Calculated properties

| Formula | Space group | Functional | Density of states within about 0.2 eV of the Fermi level [states/eV per atom] | Mean Fermi velocity [10⁵ m/s] |
|---|---|---|---|---|
| Ta2AuZn | Cmm2 | HSEsol+SOC | 0.492 | 5.298 |
| MgTaRh$_2$ | No. 123 | HISS+SOC | 0.342 | 5.665 |